Simulation summary

C12H8F2N2 [P21/c]
functional: r²SCAN+rVV10 shifted to the HSE06 gap
refractive index n (λ → ∞): 1.90
high-frequency dielectric constant: 3.62
index of refraction at 589 nm: 2.03
birefringence in the long-wavelength limit: 0.598
double refraction for 589 nm light: 0.773
Abbe coefficient: 7.6

Ba4PCl5 [Immm]
functional: r²SCAN+rVV10 shifted to the HSE06 gap
refractive index n (λ → ∞): 1.93
high-frequency dielectric constant: 3.72
index of refraction at 589 nm: 2.07
birefringence in the long-wavelength limit: 0.045
double refraction for 589 nm light: 0.125
lowest photon energy with direct absorption coefficient α_dir ≥ 1 μm⁻¹: 2.39 eV

Sm5O10Se2Cl3 [C2/m]
functional: r²SCAN shifted to the HSE06 gap
refractive index n (λ → ∞): 1.89
high-frequency dielectric constant: 3.59
index of refraction at 589 nm: 1.93
birefringence in the long-wavelength limit: 0.102
double refraction for 589 nm light: 0.109
Abbe coefficient: 41

TlPrSe2O6 [C2/c]
functional: r²SCAN shifted to the HSE06 gap
refractive index n (λ → ∞): 1.93
high-frequency dielectric constant: 3.72
index of refraction at 589 nm: 1.97
birefringence in the long-wavelength limit: 0.117
double refraction for 589 nm light: 0.128
Abbe coefficient: 30

Cs2TeO3 [P321]
functional: r²SCAN+rVV10 shifted to the HSE06 gap
refractive index n (λ → ∞): 1.75
high-frequency dielectric constant: 3.07
index of refraction at 589 nm: 1.79
birefringence in the long-wavelength limit: 0.074
double refraction for 589 nm light: 0.084
Abbe coefficient: 31

lanthanum technetium bromide (La7TcBr12) [R-3]
functional: r²SCAN+rVV10 shifted to the HSE06 gap
refractive index n (λ → ∞): 3.35
high-frequency dielectric constant: 11.2
index of refraction at 589 nm: 2.46
birefringence in the long-wavelength limit: 1.886
double refraction for 589 nm light: 0.244
lowest photon energy with direct absorption coefficient α_dir ≥ 1 μm⁻¹: 0.39 eV

barium nickel hydride (Ba2NiH6) [Cmce]
functional: r²SCAN shifted to the HSE06 gap
refractive index n (λ → ∞): 2.21
high-frequency dielectric constant: 4.89
index of refraction at 589 nm: 2.48
birefringence in the long-wavelength limit: 0.265
double refraction for 589 nm light: 0.546
lowest photon energy with direct absorption coefficient α_dir ≥ 1 μm⁻¹: 2.70 eV

NASICON-type Zr2Na4Ge3O12
functional: r²SCAN shifted to the HSE06 gap
refractive index n (λ → ∞): 1.72
high-frequency dielectric constant: 2.97
index of refraction at 589 nm: 1.75
birefringence in the long-wavelength limit: 0.027
double refraction for 589 nm light: 0.030
Abbe coefficient: 43